DFT results

Crystal	Space group	System	Functional	Remark	Magnetic moment [μB per atom]
Sr6Sb3O2	No. 139	-	r2SCAN+rVV10	-	0.00
barium strontium tin oxide (Ba3Sr2Sn4O13)	No. 123	-	r2SCAN+rVV10	-	0.00
Ba2Ta4Nb3O8S2	No. 139	-	r²SCAN	-	0.00
titanium boride (TiB)	No. 62	-	B3LYP	-	0.00
Mg-Rh compound MgRh8	No. 139	-	r²SCAN	-	0.36
Mn3As	P6322	-	HSE06	not the ground state	2.62
barium plutonium oxide (Ba5Pu3O12)	No. 189	-	r²SCAN	-	0.50
radium europium zirconium oxide (RaEuZr2O6)	No. 123	-	r²SCAN	-	0.70
manganese nickel gold nitride (MnNi2AuN)	No. 123	-	r²SCAN	-	0.00
Ce-Co-Al compound CeCoAl4	No. 51	-	r²SCAN	-	0.18
VSb	P4/nmm	-	r2SCAN+rVV10	-	0.00
K18SbP5	No. 187	-	r2SCAN+rVV10	-	0.00
magnesium aluminum sulfide (Mg2Al2S5)	No. 164	-	optB86b-vdW	-	0.00
L12 PdPt3	-	-	r²SCAN	-	0.30
Li3Ce3USe8	R-3m	-	r2SCAN+rVV10	-	0.33
Fe-Pt compound Fe7Pt	No. 139	-	WC	-	2.39
UCd	P4/mmm	-	PBEsol+SOC	-	0.68
Cr5Fe	Cmmm	-	r²SCAN	-	0.34
Co5Al4Ge	P4/mmm	spins ferromagnetic	r²SCAN	-	0.17
ScCuSi	P63/mmc	-	r²SCAN	-	0.00
Fe6BSi2	No. 189	+3% biaxial strain in the (0001) plane	HSE06	-	1.65
Rb2GaNpCl6	P-1	-	r2SCAN+rVV10	-	0.40
Sb2B3N3Te3	No. 150	-	r2SCAN+rVV10	-	0.00
indium aluminum antimonide (InAlSb2)	No. 122	-	HSE06+D3	-	0.00
Tl3Mn2PdCl9	P-3m1	-	r2SCAN+U+rVV10	-	0.00
manganese oxide (Mn5O8)	No. 12	-	r2SCAN+U	-	0.00
Hf-Fe-Sn compound Hf5FeSn3	No. 193	-	r²SCAN	-	0.14
Sn16Te7O40	No. 1	-	r2SCAN+rVV10	-	0.00
zirconium manganese boride (ZrMnB4)	No. 55	-	r²SCAN	-	0.00
Bi15O16Te2Cl15	P4mm	-	HSE06+D3	-	0.00
InZnVF6	P312	spins ferromagnetic	TM	-	0.22
MgMnRhCu	I-4m2	-	r²SCAN	-	0.00